According to r²SCAN+rVV10, ordered Cd0.5Zn0.5In2O4 (R3m, #160) has a unit-cell volume (hexagonal axes, 42 atoms) of 551.8 Å³.
At the rev-vdW-DF2 level, AlAs3BGa (Cm, #8) shows a unit-cell volume (Z = 4) of 494.2 Å³.
According to DFT (r2SCAN), Ba2SeS (P4/mmm) has a unit-cell volume of 139.9 Å³ and a number of formula units Z of 1.
According to LAK, α′-Ag3In (Pm-3m) has a unit-cell volume (Z = 1) of 82.08 Å³ and a volume per atom of 20.52 Å³.
At the DFT-PBEsol level, Li2TlI3 (P-4m2) shows a unit-cell volume (6 atoms) of 197.2 Å³.
At the r²SCAN+U level, Cd2MnO6U (C2/c, #15) shows a unit-cell volume of 568.8 Å³ and a number of atoms in the cell of 40.
According to PET-OMat-S (machine-learned potential), Ce3In2 (Immm) (remark: doubtful: it relaxed to a cell whose proportions differ from the given one's by over 8%) has a unit-cell volume of 294.7 Å³, a number of formula units Z of 2 and a volume per atom of 29.47 Å³.
According to DFT-PBEsol, C14 CaMg2 has a unit-cell volume (Z = 4) of 331.3 Å³.
According to r²SCAN+rVV10, C11H12O5 (P-1, #2) has a unit-cell volume of 476.0 Å³ and a number of formula units Z of 2.
At the PET-OMat-S (machine-learned potential) level, Al7Co (P2/m, #10) shows a unit-cell volume of 121.2 Å³ and a number of atoms in the cell of 8.
According to r²SCAN+rVV10, In2P4SiZn (I-42m, #121) has a unit-cell volume (Z = 2) of 351.5 Å³.
According to r²SCAN+D3(BJ), trigonal Se has a unit-cell volume of 81.07 Å³ and a number of atoms in the cell of 3.